trigonal BaCu₂MgO₈V₂ (P-3); SCAN+rVV10; unit cell volume 170.4 Å³; number of formula units Z 1
Fr2SiTe3 (C2/m); r2SCAN+rVV10; unit cell volume 1084 Å³; number of atoms in the cell 24; volume per atom 45.16 Å³